Calculated properties

Formula; Symmetry; System; Functional; Remark; Result
AgTa3O8; Ibam; -; r²SCAN; -; "vibrational free energy (50 K) 67 meV/atom; vibrational free energy (100 K) 65 meV/atom; vibrational free energy (200 K) 54 meV/atom; vibrational free energy (298 K) 36 meV/atom; vibrational free energy (600 K) -55 meV/atom; vibrational free energy (1000 K) -231 meV/atom"
ScOI; C2/m; -; HSE; -; calculated layer band gap 3.12 eV
CaBi15Ti12O48; P1; -; r²SCAN; -; "energy above hull 9 meV/atom; cohesive energy 5.34 eV/atom; density 7.71 g/cm³; formation energy with spin-orbit coupling -2.236 eV/atom"
TaS2 (tantalum disulfide); P6_3/mmc; -; r2SCAN+rVV10; -; "permittivity at 633 nm (ε1) 8.4; permittivity at 633 nm (ε2) 2.4"
NaLi11Ag6BiSb5; P-4m2; -; r²SCAN; -; calculated band gap 0.36 eV
LaInGaSn; Pmmm; -; r²SCAN; -; "elastic constant (C44) 38.3 GPa; elastic constant (C55) 32.7 GPa; elastic constant (C66) 34.6 GPa"
La5NiPb3; P6_3/mcm; -; r²SCAN; -; "mean Bader charge (La) 1.32 e; mean Bader charge (Ni) -1.30 e; mean Bader charge (Pb) -1.76 e"
CaSc2Rh3; P4/mmm; -; r²SCAN; metallic, and in good metals electrons carry most of the heat; "bulk over shear modulus 2.29; longitudinal sound speed 5.10 km/s; transverse sound speed 2.68 km/s; mean sound speed 3.00 km/s; Debye temperature 344 K; minimum lattice thermal conductivity 0.86 W/(m K)"
YScAs(101) surface; P4/nmm; slab thickness = 10.8 Å; HSE; doubtful: it includes the strain energy of another functional's geometry; surface energy 1.62 J/m2
Sr6Ni3O11; Immm; -; r²SCAN; -; centre of the filled O p states -2.06 eV
C36 Laves phase HfFe2; -; -; r²SCAN; -; "states at the Fermi level per eV per atom of its element (Hf 5d) 0.45; states at the Fermi level per eV per atom of its element (Fe 3d) 0.41"
ordered Ba0.8Sr0.2O; I4/m; mobile electrons; r2SCAN with spin–orbit coupling; -; "highest power factor over relaxation time (300 K) 11 ×10¹⁰ W/(m K² s); highest power factor over relaxation time (600 K) 30 ×10¹⁰ W/(m K² s); highest power factor over relaxation time (900 K) 51 ×10¹⁰ W/(m K² s)"
TiPtAl2; P4/mmm; -; GGA-PBEsol; -; formation energy -0.70 eV/atom
dolomite-type BaSn(BO3)2; -; mobile electrons; HSE06 with spin–orbit coupling; -; "Seebeck coefficient at 300 K (doping 1e+18 per cm³) -449 μV/K; Seebeck coefficient at 300 K (doping 1e+19 per cm³) -256 μV/K; Seebeck coefficient at 300 K (doping 1e+20 per cm³) -97 μV/K; Seebeck coefficient at 300 K (doping 1e+21 per cm³) -30 μV/K"
YSc2GaN4; Cmmm; (001) plane strained biaxially by -2.4%; PET-OMat-S (machine-learned potential); -; "energy relative to the unstrained cell 16.11 meV/atom; mean in-plane stress, positive in tension -9.207 GPa"
ScMg4Zn7; P3m1; -; r²SCAN; -; "permittivity at 633 nm (ε1) -18; permittivity at 633 nm (ε2) 34"
Ba2AuZn; R3m; -; r2SCAN+rVV10; -; "layer strain when freed 0.4 %; layer spacing in the crystal 8.33 Å; shortest contact between layers 4.93 Å"
ScNbO4 (scandium niobate); Pnc2; H in an interstitial position; DD-RSH-CAM; -; "transition level above valence band (+1/0) 4.71 eV; transition level below conduction band (+1/0) 1.20 eV"
Hf3V4Fe2; P-1; -; r²SCAN; -; states at the Fermi level 0.68 per eV per atom
BaPd3Ag2; P6/mmm; -; r²SCAN; -; resistivity times mean free path along worst axis 22.6 ×10⁻¹⁶ Ω m²
LuBi3O6; R-3; -; r²SCAN; -; formation energy -1.86 eV/atom
Li3TaO4; P2/c; P substituting for O (5-fold site), 1 in 16; OFR2; -; largest spin moment on one atom 0.321 μB
C8H6BCl2N; P-1; -; r2SCAN+rVV10 shifted to the HSE06 gap; -; "refractive index at long wavelengths 1.89; electronic permittivity 3.59; refractive index at 589 nm 1.98; birefringence at long wavelengths 0.416; birefringence at 589 nm 0.488; Abbe number 13"
TiReSi; P-62m; -; r²SCAN; -; "plasma frequency 2.31 eV; rms Fermi velocity 3.79 ×10⁵ m/s; resistivity times mean free path 35.7 ×10⁻¹⁶ Ω m²; lowest plasma frequency 1.74 eV; highest plasma frequency 3.15 eV; resistivity times mean free path along best axis 19.6 ×10⁻¹⁶ Ω m²"